compound	symmetry	functional	energy above hull (E_hull) [meV per atom]	cohesive energy per atom [eV/atom]	total density of states (TDOS) at E_F [per eV per atom]	unrenormalised electronic heat capacity coefficient [mJ/(mol K²)]	ρ [g/cm³]
MnScSe5Sr2	#36	r2SCAN+rVV10	58	4.57	0.22	4.68	4.86